Task: estimate the rev-vdW-DF2 result for trigonal Ge₄Ga₄Bi₄Se₃S [No. 156].
Answer: conventional cell volume 447.3 Å³ and number of formula units Z 1

Q: What does GGA-PBE give for AlBN2 [Cm]?
A: The conventional cell volume is 141.5 Å³ and the number of formula units Z is 4.